When HfTaGaC [P-3m1] is calculated with PBEsol, the lowest zone-center optical phonon frequency (negative if imaginary) is 58.33 cm-1, the phonon-induced electrical resistivity parallel to the basal plane at 300 K is 28.49 μΩ·cm, the 300 K lattice-scattering resistivity along c is 38.57 μΩ·cm, the λ_e-ph is 0.296 and the electron mean free path at 300 K is 8.445 nm. When RbK4AuP2 [R-3m] is calculated with MS1, the formation energy per atom is -0.4 eV atom⁻¹.